Simulation summary

La2(SO4)(SeO3)2 (C2/c, #15)
functional: r²SCAN
cell volume: 859.2 Å³
number of atoms in the cell: 60

TlTiSnCl6 (C2/c)
functional: r²SCAN+U+rVV10
cell volume (36 atoms): 1045 Å³

Sc2STe2 (R-3m)
functional: vdW-DF2
cell volume (hexagonal axes, 15 atoms): 439.3 Å³

NbO-type tungsten mononitride
functional: r²SCAN
cell volume (6 atoms): 68.94 Å³

La2Y2O4TeSe (Amm2, #38)
functional: MACE-MPA-0+D3(BJ) (machine-learned potential)
cell volume (20 atoms): 388.7 Å³

MgSnP2 (R3m)
functional: PBEsol
cell volume (hexagonal axes): 298.2 Å³
number of atoms in the cell: 12

K2(AsF6)F (Cmcm)
functional: r²SCAN
cell volume (Z = 4): 692.0 Å³

Be4S3O (Amm2, #38)
functional: MACE-MPA-0 (machine-learned potential)
cell volume (16 atoms): 207.0 Å³

PtCo3Si4 (R3, #146)
functional: GFN1-xTB (tight binding)
cell volume (hexagonal axes): 301.8 Å³
number of formula units Z: 3

K4Li4Te3Se (Pm, #6)
functional: PBEsol
cell volume: 321.9 Å³
number of formula units Z: 1
volume per atom: 26.83 Å³

Gd2GaAl5 (Cmcm, #63)
functional: PBE+U
cell volume: 658.9 Å³
number of formula units Z: 4
volume per atom: 20.59 Å³

CdTlSbS (R3m, #160)
functional: PBEsol
cell volume (hexagonal axes): 369.5 Å³
number of atoms in the cell: 12